Calculated properties

With r2SCAN, harmonic, we obtain for Ga₂AlAsSe₃ in #1 (element: Se) a first phonon band gap edge ratio from r2SCAN (upper/lower, 1 when there is no gap) of 1.1, a phonon zero-point energy computed with the r2SCAN functional of 33.3 meV/atom, a r2SCAN vibrational entropy at 298 K of 234.5 J/(mol K), an average vibrational frequency of Se (r2SCAN) of 149 1/cm and a r²SCAN average force constant of selenium of 126 N/m.
With harmonic phonons (r2SCAN, with PBEsol+U's Born charges), we obtain for Cs2NbF6 in P-3m1 a first phonon band gap edge ratio from r2SCAN (upper/lower, 1 when there is no gap) of 1.15, a phonon zero-point energy computed with the r2SCAN functional of 37.5 meV/atom, a r2SCAN vibrational entropy at 298 K of 318.6 J/(mol K) and a C_V(298 K) from r2SCAN harmonic phonons of 200.7 J/(mol K).
Calculations on Li₂ZnNi₂TiO₆ in #12 with harmonic phonons (r2SCAN, with PBEsol+U's Born charges) yield a first phonon band gap edge ratio from r2SCAN (upper/lower, 1 when there is no gap) of 1, a phonon zero-point energy computed with the r2SCAN functional of 63.7 meV/atom, a r2SCAN vibrational entropy at 298 K of 215 J/(mol K), a C_V(298 K) from r2SCAN harmonic phonons of 235 J/(mol K) and a harmonic vibrational heat capacity per unit volume at 298 K calculated with r2SCAN of 3.65 MJ/(m³·K).
With r2SCAN, harmonic, we obtain for tetragonal yttrium pyrogermanate (Y2Ge2O7) a first phonon band gap edge ratio from r2SCAN (upper/lower, 1 when there is no gap) of 1.22, a phonon zero-point energy computed with the r2SCAN functional of 70.4 meV/atom and a r2SCAN vibrational entropy at 298 K of 211 J/(mol K).
Calculations on Li₁₃W₁₅N₂₈ in #147 with r2SCAN, harmonic yield a first phonon band gap edge ratio from r2SCAN (upper/lower, 1 when there is no gap) of 1.02, a phonon zero-point energy computed with the r2SCAN functional of 74.9 meV/atom and a r2SCAN vibrational entropy at 298 K of 907 J/(mol K).
Calculations on tristrontium tungstate (Sr3WO6) in #14 with r2SCAN, harmonic yield a first phonon band gap edge ratio from r2SCAN (upper/lower, 1 when there is no gap) of 1.12, a phonon zero-point energy computed with the r2SCAN functional of 55.9 meV/atom and a r2SCAN vibrational entropy at 298 K of 245 J/(mol K).
Calculations on ScAsS in #62 with r2SCAN, harmonic yield a first phonon band gap edge ratio from r2SCAN (upper/lower, 1 when there is no gap) of 1, a phonon zero-point energy computed with the r2SCAN functional of 36.9 meV/atom and a r2SCAN vibrational entropy at 298 K of 87.6 J/(mol K).
Calculations on Zn₃SiO₅ in #4 with r2SCAN, harmonic yield a first phonon band gap edge ratio from r2SCAN (upper/lower, 1 when there is no gap) of 1.12, a phonon zero-point energy computed with the r2SCAN functional of 74.7 meV/atom and a r2SCAN vibrational entropy at 298 K of 171.9 J/(mol K).
Calculations on LiMgH₃ in #148 with r2SCAN, harmonic yield a first phonon band gap edge ratio from r2SCAN (upper/lower, 1 when there is no gap) of 1.51, a phonon zero-point energy computed with the r2SCAN functional of 128.1 meV/atom and a r2SCAN vibrational entropy at 298 K of 52.5 J/(mol K).
Calculations on KLiZn₃O₄ in #8 (element: K) with r2SCAN, harmonic yield a first phonon band gap edge ratio from r2SCAN (upper/lower, 1 when there is no gap) of 1.02, a phonon zero-point energy computed with the r2SCAN functional of 56.3 meV/atom, a r2SCAN vibrational entropy at 298 K of 206.1 J/(mol K), an average vibrational frequency of K (r2SCAN) of 143 1/cm, a r²SCAN average force constant of potassium of 51 N/m and a square root of the one-axis MSD of potassium atoms at 0 K calculated with the r²SCAN functional of 0.0571 Å.
Calculations on ordered Ta₀.₅Nb₀.₅Ni₃ in #25 with r2SCAN, harmonic yield a first phonon band gap edge ratio from r2SCAN (upper/lower, 1 when there is no gap) of 1, a phonon zero-point energy computed with the r2SCAN functional of 35.5 meV/atom, a r2SCAN vibrational entropy at 298 K of 116.8 J/(mol K) and a harmonic vibrational heat capacity per unit volume at 298 K calculated with r2SCAN of 3.2 MJ/(m³·K).
With r2SCAN, harmonic, we obtain for CsLaCdSe₃ in #63 a first phonon band gap edge ratio from r2SCAN (upper/lower, 1 when there is no gap) of 1, a phonon zero-point energy computed with the r2SCAN functional of 19.4 meV/atom and a r2SCAN vibrational entropy at 298 K of 276.6 J/(mol K).